According to r2SCAN meta-GGA, the barium lead oxide Ba2Pb3O8 in C2/m, monoclinic has an elastic constant (C44) of 33.0 GPa, an elastic constant (C55) of 40.5 GPa, an elastic constant (C66) of 13.4 GPa, an elastic constant (C15) of -2.1 GPa, an elastic constant (C25) of -2.4 GPa and an elastic constant (C35) of -8.5 GPa.
At the r²SCAN+U level, the rubidium iron oxide Rb5Fe3O6 in I-42d, tetragonal shows an elastic constant (C11) of 61.7 GPa, an elastic constant (C12) of 46.7 GPa, an elastic constant (C13) of 32.4 GPa, an elastic constant (C33) of 48.3 GPa, an elastic constant (C44) of 12.1 GPa and an elastic constant (C66) of 30.5 GPa.
At the r²SCAN+rVV10 level, La5Te5S2 in C2/m, monoclinic shows an elastic constant (C46) of -4.6 GPa.
At the r2SCAN meta-GGA level, SrB4O7 in Pmn21 shows an elastic constant (C11) of 305 GPa, an elastic constant (C12) of 84.3 GPa, an elastic constant (C13) of 66.5 GPa, an elastic constant (C22) of 352 GPa, an elastic constant (C23) of 55.9 GPa and an elastic constant (C33) of 377 GPa.
According to r²SCAN+rVV10, CaFe2O4-type BaDy2S4 has an elastic constant (C11) of 99.8 GPa, an elastic constant (C12) of 38.5 GPa, an elastic constant (C13) of 40.9 GPa, an elastic constant (C22) of 128 GPa, an elastic constant (C23) of 51.6 GPa and an elastic constant (C33) of 118 GPa.
At the r2SCAN meta-GGA level, the La-Pt-Al compound LaPtAl in P-62m, hexagonal shows an elastic constant (C11) of 116 GPa, an elastic constant (C12) of 69.3 GPa, an elastic constant (C13) of 83.3 GPa, an elastic constant (C33) of 186 GPa and an elastic constant (C44) of 49.4 GPa.
According to r2SCAN meta-GGA, the Hf-Pt-Zn compound HfPt6Zn in P4/mmm, tetragonal has an elastic constant (C11) of 335 GPa, an elastic constant (C12) of 190 GPa, an elastic constant (C13) of 198 GPa, an elastic constant (C33) of 329 GPa, an elastic constant (C44) of 114 GPa and an elastic constant (C66) of 108 GPa.
At the r²SCAN+rVV10 level, La4BiSb2Te in P2/m, monoclinic shows an elastic constant (C46) of 20.7 GPa.
At the r2SCAN meta-GGA level, Na2PbP2O7 in P-1, triclinic shows an elastic constant (C24) of 2.2 GPa, an elastic constant (C25) of -0.9 GPa, an elastic constant (C26) of -0.7 GPa, an elastic constant (C34) of 2.8 GPa, an elastic constant (C35) of -2.5 GPa and an elastic constant (C36) of 14.1 GPa.
At the r2SCAN meta-GGA level, the Ag-Zn-Al compound AgZn3Al4 in C2/m, monoclinic shows an elastic constant (C46) of 6.0 GPa.
According to r²SCAN+rVV10, C24H32CuN8O4S2 in P-1 has an elastic constant (C24) of 1.8 GPa, an elastic constant (C25) of 1.6 GPa, an elastic constant (C26) of 4.6 GPa, an elastic constant (C34) of 5.0 GPa, an elastic constant (C35) of -0.3 GPa and an elastic constant (C36) of -0.9 GPa.
At the r2SCAN meta-GGA level, ScTiAg4 in P4/mmm shows an elastic constant (C11) of 124 GPa, an elastic constant (C12) of 118 GPa, an elastic constant (C13) of 79.0 GPa, an elastic constant (C33) of 176 GPa, an elastic constant (C44) of 58.5 GPa and an elastic constant (C66) of 93.1 GPa.
At the r²SCAN+rVV10 level, ordered Sr0.5Ca1.5Pd in C2/m, monoclinic shows an elastic constant (C11) of 41.0 GPa, an elastic constant (C12) of 21.0 GPa, an elastic constant (C13) of 17.4 GPa, an elastic constant (C22) of 46.2 GPa, an elastic constant (C23) of 23.4 GPa and an elastic constant (C33) of 42.2 GPa.
At the r2SCAN meta-GGA level, the V-Cr-Pt compound V4CrPt5 in P4/mmm, tetragonal shows an elastic constant (C11) of 461 GPa, an elastic constant (C12) of 37.6 GPa, an elastic constant (C13) of 141 GPa, an elastic constant (C33) of 397 GPa, an elastic constant (C44) of 159 GPa and an elastic constant (C66) of 67.8 GPa.
At the r2SCAN meta-GGA level, Y3Mg2Pd2CuAl in Amm2, orthorhombic shows an elastic constant (C44) of 33.0 GPa, an elastic constant (C55) of 46.6 GPa and an elastic constant (C66) of 35.7 GPa.
According to r²SCAN+rVV10, the lead chloride PbCl4 in C2/c, monoclinic has an elastic constant (C11) of 18.8 GPa, an elastic constant (C12) of 7.2 GPa, an elastic constant (C13) of 4.4 GPa, an elastic constant (C22) of 13.5 GPa, an elastic constant (C23) of 7.5 GPa and an elastic constant (C33) of 17.3 GPa.